Within DFT-r2SCAN, Sc2AlSi2 in P4/mbm is found to have a highest phonon energy of 54 meV.
Within PBEsol + SOC, Ga2NiHf6 in P-62m, No. 189 is found to have a highest phonon energy of 28 meV.
antiperovskite InLa3N in Pm-3m, No. 221 was studied in DFT-r2SCAN, where its highest phonon energy equals 44 meV.
Within DFT-r2SCAN, WC-type RuB is found to have a highest phonon energy of 89 meV.
Ti6CN in P-31c was studied in DFT-r2SCAN, where its highest phonon energy equals 75 meV.
Within PBEsol + SOC, HfCuSiAs in P4/nmm is found to have a highest phonon energy of 44 meV.
β-V2N was studied in DFT-r2SCAN, where its highest phonon energy equals 83 meV.
Holes in Ga7AlAs8 in F-43m was studied in PBEsol on HSE06 bands + SOC, where its highest phonon energy equals 45 meV.
Ti8ON4 in P-4m2, No. 115 was studied in DFT-r2SCAN, where its highest phonon energy equals 82 meV.